Calculated properties

At the r²SCAN+rVV10 level, the trigonal SiO2(10-10)/AlNbO4(20-1) interface shows a d_min (film–substrate) of 1.64 Å.